Computed values

| Crystal | Symmetry | Functional | Unit-cell volume (24 atoms) [Å³] |
|---|---|---|---|
| CuSiTa | I4/mmm | r2SCAN | 330.7 |